crystal; space group; method; result
CaThH4; P4/mmm; r²SCAN; "electric field gradient (EFG) V_zz at calcium nuclei -1.14 ×10²¹ V/m²; Ca quadrupolar asymmetry parameter η_Q 0.00; absolute value of the nuclear quadrupole coupling constant of calcium 1.13 MHz; frequency of the uppermost Ca NQR line 0.242 MHz; electric field gradient (EFG) V_zz at thorium nuclei 18.3 ×10²¹ V/m²; Th quadrupolar asymmetry parameter η_Q 0.00"
Hf5Ru4Cu; P4/mmm; r²SCAN; "electric field gradient (EFG) V_zz at copper nuclei 0.56 ×10²¹ V/m²; Cu quadrupolar asymmetry parameter η_Q 0.00; absolute value of the nuclear quadrupole coupling constant of copper 2.98 MHz; frequency of the uppermost Cu NQR line 1.49 MHz"